a cubic HfW2 (111)/cubic CoSi2 (110) junction, fit 2 was studied in r2SCAN+rVV10, where its work of separation W_sep equals 4.99 J m-2, its minimum interfacial distance equals 2.38 Å and its Φ(HfW2) − Φ(CoSi2) equals -1.30 eV. Within r2SCAN, Cs2AgIn3Te6 (C2/c, No. 15) is found to have a rigidity modulus of 8 GPa and a Young modulus of 21 GPa. The interchange of one Ir atom and one Si atom in α-NdIr2Si2 (charge: 0) was studied in r2SCAN, where its total energy change on exchanging the positions of two nearby atoms equals 3.37 eV. Zn2MnPd2O8 (C2/m, No. 12) was studied in r2SCAN+U, where its theoretical Eg^dir equals 1.51 eV and its theoretical SOC-corrected band gap equals 1.31 eV. Sn(SCN)F (Pnma, No. 62) was studied in r2SCAN+rVV10, where its ΔE_hull equals 247 meV per atom, its crystal binding energy relative to isolated atoms equals 4.64 eV/atom, its density equals 3.35 g/cm³ and its heat of formation with spin-orbit effects included equals -0.646 eV/atom. La2MgPt3Si4 (P-4m2, No. 115) was studied in r2SCAN, where its average interband dielectric loss factor ε″ over the 800–2500 nm band equals 22. Within r2SCAN+rVV10, RbPbI2F (P4/mmm, No. 123) is found to have a formation enthalpy of -1.60 eV/atom. YTaO4 (Cmc21, No. 36) ([001] axis strained uniaxially by -1.5%) was studied in r2SCAN (remark: doubtful), where its electron band mass equals 1.64 m₀. Ba2ScAuO4 (P4/mmm) was studied in SCAN+rVV10, where its electron band mass equals 1.06 m₀. Within PBEsol, SrPtF6 (Fm-3m) is found to have a mean atomic volume of 20.0 Å³/atom. Mg2TaN3 (Cmc21, No. 36) was studied in r2SCAN, where its mean force-constant self-term for Mg equals 158 N/m, its mean force-constant self-term for Ta equals 645 N/m and its mean force-constant self-term for N equals 280 N/m. Within r2SCAN, CaCu4P2 (R-3m) is found to have a mean atomic volume of 14.7 Å³/atom. CuAu6Zn2 (P42/mnm, No. 136) was studied in r2SCAN, where its maximum ρλ over the transport axes equals 10.9 ×10⁻¹⁶ Ω m². HgCd2SeS2 (Cmc21, No. 36) was studied in HSE06+SOC, where its carrier concentration n = p in the undoped material at 900 K equals 6.6e+15 per cm³. Within r2SCAN, CuZn3Ga (Cmcm, No. 63) is found to have an average Bader volume of Cu of 13.8 Å³, an average Bader volume of Zn of 14.0 Å³ and an average Bader volume of Ga of 15.9 Å³. Within HSE06@PBE, the (010) surface of Al2PN (Cm) (15.6 Å film) is found to have a surface EA of 2.82 eV. Sc2Mg2Au3 (R-3m, No. 166) was studied in r2SCAN, where its Sc-3d N(EF) per eV per Sc atom equals 1.08 and its Au-5d N(EF) per eV per Au atom equals 0.057. MgMn2O4 (I41/amd) was studied in r2SCAN+U and HSE06, where its total (electronic + ionic) dielectric constant equals 10.1. Sr4Pd2Ag5 (P2/m) was studied in r2SCAN, where its mean atomic volume equals 25.8 Å³/atom. Fe5Si3 (Im-3m, No. 229) was studied in r2SCAN, where its bare plasma frequency ωpl equals 1.86 eV, its √⟨v_F²⟩ equals 1.74 ×10⁵ m/s, its ρλ equals 28.1 ×10⁻¹⁶ Ω m² and its transport spin polarization Pt equals 100 %. Within G0W0+BSE, ScAlO3 (Pmc21, No. 26) is found to have an EB of the lowest-lying direct exciton of 0.710 eV and an index of refraction at 589 nm (excitons included) of 2.004. Within LDA, SiGe (Cm, No. 8) (constrained to the SiSn lattice) is found to have a near-Fermi-level density of states (DOS, window half-width ≈ 0.4 eV) of 0.092 states/eV per atom. C4Cl4S3 (P-1, No. 2) (under biaxial strain of -0.75% in the (001) plane) was studied in MACE-MPA-0+D3(BJ) (machine-learned potential) (remark: doubtful: it relaxed to a cell whose proportions differ from the given one's by over 8%), where its elastic strain energy equals -0.133 meV per atom and its mean biaxial stress (tension positive) equals -0.016 GPa. Sc at the Hf position (site 2 of 2) in Sr3CaHf4O12 (Pm, No. 6) (1 out of 8) was studied in HSE06 (remark: doubtful: it includes the strain energy of another functional's geometry), where its substitution energy equals 3.68 eV. BaMg(SeO4)2 (R-3) was studied in r2SCAN, where its rigidity modulus equals 32.4 GPa, its Young modulus equals 80.3 GPa, its Poisson's ratio equals 0.24, its density equals 4.49 g/cm³, its bulk modulus of elasticity equals 49.4 GPa and its Ranganathan–Ostoja-Starzewski anisotropy index equals 1.0. Within PBEsol, CaSn2 (R-3m, No. 166) is found to have a bulk modulus K of 40 GPa. Mg2Ta2VO8 (C2/c) was studied in r2SCAN+U shifted to the HSE06 gap, where its theoretical absorption onset energy minus bandgap equals 0.10 eV, its absorption threshold for vertical transitions at α = 10 μm⁻¹ equals 2.96 eV, its direct optical absorption coefficient α at λ = 589 nm equals 0.00 per μm and its ideal PCE at 0.5 μm absorber thickness (direct transitions only) equals 9.5 %. Al2WO6 (P-31m, No. 162) was studied in r2SCAN, where its maximum directional lattice thermal conductivity at 300 K from the Boltzmann transport equation with r2SCAN equals 25.79 W m⁻¹ K⁻¹. Electrons as charge carriers in Ba3MgGe2 (Ibam, No. 72) was studied in r2SCAN+SOC (remark: The undoped crystal's own electrons and holes change the coefficient by 10 μV/K or more up to 10¹⁹ per cm³ at 600 K and up to 10²⁰ at 900 K, and the second set's often at heavier doping and lower temperature too. Those values hang on the gap, and on giving electrons and holes the same relaxation time. r2SCAN usually makes a gap too narrow. HSE06 gives these bands a gap of 0.46 eV), where its maximum PF/τ at 300 K equals 8.7 ×10¹⁰ W/(m K² s), its maximum PF/τ at 600 K equals 22 ×10¹⁰ W/(m K² s) and its maximum PF/τ at 900 K equals 32 ×10¹⁰ W/(m K² s). Within HISS, F at the C position in Ti2AlC MAX phase (1 out of 8) is found to have a near-Fermi-level density of states (DOS, window half-width ≈ 0.4 eV) of 0.330 states/eV per atom. a cubic TiC (100)/cubic PdSb2 (100) junction was studied in r2SCAN+rVV10, where its work of separation W_sep equals 0.993 J m-2, its minimum interfacial distance equals 2.25 Å and its Φ(TiC) − Φ(PdSb2) equals -0.0710 eV. Within r2SCAN, V3SiC (Cmcm, No. 63) (remark: without LO-TO splitting) is found to have a maximum zone-center phonon frequency (no LO-TO splitting) of 726 cm⁻¹.